DFT results

compound & symmetry & method & result \\
\hline
tetragonal LaRuSn3 & I4mm, No. 107 & r²SCAN & plasma frequency 3.53 eV; Fermi velocity vF (rms) 5.55 ×10⁵ m/s; figure of merit ρ0λ 22.6 ×10⁻¹⁶ Ω m²; lowest Drude plasma frequency 3.03 eV; largest principal plasma frequency 4.37 eV; ρλ product along the best axis 15.4 ×10⁻¹⁶ Ω m² \\
rhombohedral CuAg6Au12 & R-3, No. 148 & r²SCAN & plasma frequency 7.30 eV; Fermi velocity vF (rms) 11.5 ×10⁵ m/s; figure of merit ρ0λ 11.1 ×10⁻¹⁶ Ω m²; lowest Drude plasma frequency 6.94 eV; largest principal plasma frequency 7.48 eV; ρλ product along the best axis 10.7 ×10⁻¹⁶ Ω m² \\
cubic Y4Ir7Si6 & Im-3m, No. 229 & r²SCAN & plasma frequency 2.61 eV; Fermi velocity vF (rms) 3.40 ×10⁵ m/s; figure of merit ρ0λ 26.0 ×10⁻¹⁶ Ω m² \\
orthorhombic La2Rh2Ir3B4 & Fmmm, No. 69 & r²SCAN & plasma frequency 2.80 eV; Fermi velocity vF (rms) 3.63 ×10⁵ m/s; figure of merit ρ0λ 24.7 ×10⁻¹⁶ Ω m²; lowest Drude plasma frequency 1.78 eV; largest principal plasma frequency 3.90 eV; ρλ product along the best axis 13.7 ×10⁻¹⁶ Ω m² \\
orthorhombic SrAgIn & Pnma, No. 62 & r²SCAN & plasma frequency 3.11 eV; Fermi velocity vF (rms) 5.05 ×10⁵ m/s; figure of merit ρ0λ 28.0 ×10⁻¹⁶ Ω m²; lowest Drude plasma frequency 2.70 eV; largest principal plasma frequency 3.35 eV; ρλ product along the best axis 24.4 ×10⁻¹⁶ Ω m² \\
hexagonal Y2CBi & P63/mmc, No. 194 & r²SCAN & plasma frequency 4.09 eV; Fermi velocity vF (rms) 7.32 ×10⁵ m/s; figure of merit ρ0λ 25.3 ×10⁻¹⁶ Ω m²; lowest Drude plasma frequency 1.02 eV; largest principal plasma frequency 4.96 eV; ρλ product along the best axis 17.5 ×10⁻¹⁶ Ω m² \\
cubic Ti3MoN4 & Pm-3m, No. 221 & r²SCAN & plasma frequency 7.48 eV; Fermi velocity vF (rms) 6.18 ×10⁵ m/s; figure of merit ρ0λ 5.59 ×10⁻¹⁶ Ω m² \\
Mg2SbS & R-3m & r²SCAN & plasma frequency 5.01 eV; Fermi velocity vF (rms) 9.20 ×10⁵ m/s; figure of merit ρ0λ 19.5 ×10⁻¹⁶ Ω m²; lowest Drude plasma frequency 0.45 eV; largest principal plasma frequency 6.13 eV; ρλ product along the best axis 13.1 ×10⁻¹⁶ Ω m² \\
tetragonal Ni12RhGe3 & P4/mmm, No. 123 & r²SCAN & plasma frequency 2.66 eV; Fermi velocity vF (rms) 1.99 ×10⁵ m/s; figure of merit ρ0λ 17.1 ×10⁻¹⁶ Ω m²; lowest Drude plasma frequency 2.14 eV; largest principal plasma frequency 2.88 eV; ρλ product along the best axis 14.9 ×10⁻¹⁶ Ω m² \\
orthorhombic CsCo2Se3 & Cmcm, No. 63 & r²SCAN+rVV10 & plasma frequency 0.69 eV; Fermi velocity vF (rms) 1.86 ×10⁵ m/s; figure of merit ρ0λ 206 ×10⁻¹⁶ Ω m²; lowest Drude plasma frequency 0.25 eV; largest principal plasma frequency 1.15 eV; ρλ product along the best axis 78.7 ×10⁻¹⁶ Ω m² \\
rhombohedral Rb4LiPa3Te8 & R-3m, No. 166 & r²SCAN+rVV10 & plasma frequency 0.81 eV; Fermi velocity vF (rms) 1.44 ×10⁵ m/s; figure of merit ρ0λ 113 ×10⁻¹⁶ Ω m²; lowest Drude plasma frequency 0.16 eV; largest principal plasma frequency 0.98 eV; ρλ product along the best axis 76.6 ×10⁻¹⁶ Ω m² \\
tetragonal Sc5CBi2Sb & P4/mmm, No. 123 & r²SCAN & plasma frequency 2.22 eV; Fermi velocity vF (rms) 2.50 ×10⁵ m/s; figure of merit ρ0λ 28.1 ×10⁻¹⁶ Ω m²; lowest Drude plasma frequency 1.71 eV; largest principal plasma frequency 2.43 eV; ρλ product along the best axis 23.8 ×10⁻¹⁶ Ω m² \\
monoclinic Y2Ru2Si & C2/c, No. 15 & r²SCAN & plasma frequency 2.13 eV; Fermi velocity vF (rms) 2.81 ×10⁵ m/s; figure of merit ρ0λ 33.0 ×10⁻¹⁶ Ω m²; lowest Drude plasma frequency 1.63 eV; largest principal plasma frequency 2.75 eV; ρλ product along the best axis 21.5 ×10⁻¹⁶ Ω m² \\
hexagonal InGa4Sn & P6/mmm, No. 191 & r²SCAN & plasma frequency 7.86 eV; Fermi velocity vF (rms) 11.5 ×10⁵ m/s; figure of merit ρ0λ 9.68 ×10⁻¹⁶ Ω m²; lowest Drude plasma frequency 7.01 eV; largest principal plasma frequency 8.24 eV; ρλ product along the best axis 8.68 ×10⁻¹⁶ Ω m² \\
trigonal ordered Hf0.5Zr1.5CS & P3m1, No. 156 & r²SCAN & plasma frequency 3.25 eV; Fermi velocity vF (rms) 6.12 ×10⁵ m/s; figure of merit ρ0λ 30.6 ×10⁻¹⁶ Ω m²; lowest Drude plasma frequency 2.46 eV; largest principal plasma frequency 3.58 eV; ρλ product along the best axis 25.6 ×10⁻¹⁶ Ω m² \\
orthorhombic Ti5Ag & Cmmm, No. 65 & r²SCAN & plasma frequency 2.17 eV; Fermi velocity vF (rms) 2.14 ×10⁵ m/s; figure of merit ρ0λ 24.0 ×10⁻¹⁶ Ω m²; lowest Drude plasma frequency 1.82 eV; largest principal plasma frequency 2.41 eV; ρλ product along the best axis 20.7 ×10⁻¹⁶ Ω m² \\
hexagonal SmRu3B2 & P6/mmm, No. 191 & r²SCAN & plasma frequency 4.48 eV; Fermi velocity vF (rms) 4.17 ×10⁵ m/s; figure of merit ρ0λ 11.2 ×10⁻¹⁶ Ω m²; lowest Drude plasma frequency 4.05 eV; largest principal plasma frequency 5.24 eV; ρλ product along the best axis 9.20 ×10⁻¹⁶ Ω m² \\
monoclinic V6W2Al & C2/m, No. 12 & r²SCAN & plasma frequency 2.65 eV; Fermi velocity vF (rms) 1.91 ×10⁵ m/s; figure of merit ρ0λ 14.6 ×10⁻¹⁶ Ω m²; lowest Drude plasma frequency 2.46 eV; largest principal plasma frequency 2.81 eV; ρλ product along the best axis 13.4 ×10⁻¹⁶ Ω m² \\
LaSi2 & P6/mmm & r²SCAN & plasma frequency 6.15 eV; Fermi velocity vF (rms) 6.79 ×10⁵ m/s; figure of merit ρ0λ 9.44 ×10⁻¹⁶ Ω m²; lowest Drude plasma frequency 4.30 eV; largest principal plasma frequency 6.89 eV; ρλ product along the best axis 7.76 ×10⁻¹⁶ Ω m² \\
hexagonal Sc3AlO & P63/mmc, No. 194 & r²SCAN & plasma frequency 2.59 eV; Fermi velocity vF (rms) 2.77 ×10⁵ m/s; figure of merit ρ0λ 21.9 ×10⁻¹⁶ Ω m²; lowest Drude plasma frequency 2.47 eV; largest principal plasma frequency 2.81 eV; ρλ product along the best axis 18.1 ×10⁻¹⁶ Ω m² \\
Sc6As3TeSe2 & C2/m & r²SCAN & plasma frequency 3.69 eV; Fermi velocity vF (rms) 5.08 ×10⁵ m/s; figure of merit ρ0λ 19.2 ×10⁻¹⁶ Ω m²; lowest Drude plasma frequency 3.04 eV; largest principal plasma frequency 4.10 eV; ρλ product along the best axis 16.4 ×10⁻¹⁶ Ω m² \\
rhombohedral Mn3CrSe8 & R-3m, No. 166 & r²SCAN+rVV10 & plasma frequency 2.29 eV; Fermi velocity vF (rms) 4.01 ×10⁵ m/s; figure of merit ρ0λ 39.6 ×10⁻¹⁶ Ω m²; lowest Drude plasma frequency 1.53 eV; largest principal plasma frequency 2.59 eV; ρλ product along the best axis 31.5 ×10⁻¹⁶ Ω m² \\
tetragonal triuranium disilicide & P4/mbm, No. 127 & r²SCAN & plasma frequency 1.40 eV; Fermi velocity vF (rms) 1.18 ×10⁵ m/s; figure of merit ρ0λ 33.4 ×10⁻¹⁶ Ω m²; lowest Drude plasma frequency 1.33 eV; largest principal plasma frequency 1.44 eV; ρλ product along the best axis 32.2 ×10⁻¹⁶ Ω m² \\
orthorhombic SrPdSb2 & Cmcm, No. 63 & r²SCAN+rVV10 & plasma frequency 4.45 eV; Fermi velocity vF (rms) 7.80 ×10⁵ m/s; figure of merit ρ0λ 20.4 ×10⁻¹⁶ Ω m²; lowest Drude plasma frequency 2.55 eV; largest principal plasma frequency 5.73 eV; ρλ product along the best axis 13.6 ×10⁻¹⁶ Ω m² \\
monoclinic LaPt2Sn2 & P21/m, No. 11 & r²SCAN & plasma frequency 4.18 eV; Fermi velocity vF (rms) 5.50 ×10⁵ m/s; figure of merit ρ0λ 16.3 ×10⁻¹⁶ Ω m²; lowest Drude plasma frequency 2.84 eV; largest principal plasma frequency 4.74 eV; ρλ product along the best axis 12.8 ×10⁻¹⁶ Ω m² \\
monoclinic Ca2MgAu2 & C2/m, No. 12 & r²SCAN & plasma frequency 4.06 eV; Fermi velocity vF (rms) 5.52 ×10⁵ m/s; figure of merit ρ0λ 18.2 ×10⁻¹⁶ Ω m²; lowest Drude plasma frequency 3.84 eV; largest principal plasma frequency 4.19 eV; ρλ product along the best axis 17.1 ×10⁻¹⁶ Ω m² \\
monoclinic Zr2AsSe6 & C2/m, No. 12 & r²SCAN+rVV10 & plasma frequency 1.87 eV; Fermi velocity vF (rms) 2.79 ×10⁵ m/s; figure of merit ρ0λ 42.8 ×10⁻¹⁶ Ω m²; lowest Drude plasma frequency 1.19 eV; largest principal plasma frequency 2.52 eV; ρλ product along the best axis 25.8 ×10⁻¹⁶ Ω m² \\
orthorhombic CoPt3Cu2 & Cmmm, No. 65 & r²SCAN & plasma frequency 4.02 eV; Fermi velocity vF (rms) 4.39 ×10⁵ m/s; figure of merit ρ0λ 14.7 ×10⁻¹⁶ Ω m²; lowest Drude plasma frequency 3.44 eV; largest principal plasma frequency 4.45 eV; ρλ product along the best axis 11.8 ×10⁻¹⁶ Ω m² \\
tetragonal Ba5Zn4Ga & P4/mmm, No. 123 & r²SCAN & plasma frequency 4.04 eV; Fermi velocity vF (rms) 5.74 ×10⁵ m/s; figure of merit ρ0λ 17.9 ×10⁻¹⁶ Ω m²; lowest Drude plasma frequency 3.46 eV; largest principal plasma frequency 4.29 eV; ρλ product along the best axis 15.3 ×10⁻¹⁶ Ω m² \\
tetragonal AuGa2Se4 & P-42m, No. 111 & r²SCAN+rVV10 & plasma frequency 2.65 eV; Fermi velocity vF (rms) 3.63 ×10⁵ m/s; figure of merit ρ0λ 26.7 ×10⁻¹⁶ Ω m²; lowest Drude plasma frequency 1.24 eV; largest principal plasma frequency 3.13 eV; ρλ product along the best axis 20.0 ×10⁻¹⁶ Ω m² \\
tetragonal TaNbNiPt & P4mm, No. 99 & r²SCAN & plasma frequency 4.72 eV; Fermi velocity vF (rms) 5.18 ×10⁵ m/s; figure of merit ρ0λ 11.9 ×10⁻¹⁶ Ω m²; lowest Drude plasma frequency 3.85 eV; largest principal plasma frequency 5.10 eV; ρλ product along the best axis 10.2 ×10⁻¹⁶ Ω m² \\
monoclinic TaPt8Zn2 & C2/m, No. 12 & r²SCAN & plasma frequency 3.06 eV; Fermi velocity vF (rms) 2.84 ×10⁵ m/s; figure of merit ρ0λ 16.6 ×10⁻¹⁶ Ω m²; lowest Drude plasma frequency 2.78 eV; largest principal plasma frequency 3.35 eV; ρλ product along the best axis 14.2 ×10⁻¹⁶ Ω m² \\